Calculated properties

According to RPBE, fergusonite lutetium orthotantalate (C2/c) has a volume of the unit cell (Z = 4) of 301.5 Å³. According to DFT-r2SCAN, C14 Laves phase ThMn2 (P63/mmc) has a volume of the unit cell (12 atoms) of 245.4 Å³. At the HSEsol level, TaMoWAl (I4/mmm) shows a volume of the unit cell (16 atoms) of 253.7 Å³ and a volume per atom of 15.86 Å³. According to DFT-PBEsol, PrPt4B (P6/mmm) has a volume of the unit cell (12 atoms) of 195.2 Å³. According to DFT-PBE, Nb₃B₃C (Cmcm) has a volume of the unit cell of 294.8 Å³ and a number of atoms in the cell of 28. According to RPBE, anhydrous beryllium sulfate (I4̄) has a volume of the unit cell of 154.7 Å³ and a number of atoms in the cell of 12. According to DFT-HSE06, GaIrMg (I4mm) has a volume of the unit cell of 90.43 Å³ and a number of formula units Z of 2. At the DFT-r2SCAN level, ZrHf₂C₃ (P3̄m1) shows a volume of the unit cell of 76.08 Å³, a number of atoms in the cell of 6 and a volume per atom of 12.68 Å³. According to DFT-HSE06, In₃P₂As (Cm) has a volume of the unit cell (Z = 4) of 638.2 Å³. According to r2SCAN+D4, GeC2Br2 (P-3m1) has a volume of the unit cell (Z = 3) of 341.8 Å³. At the r2SCAN+SOC level, AlIn₃P₄ (Pm) shows a volume of the unit cell of 194.5 Å³ and a number of formula units Z of 1. At the DFT-PBEsol level, MgZr3C (Pm-3m) shows a volume of the unit cell of 94.49 Å³ and a number of atoms in the cell of 5.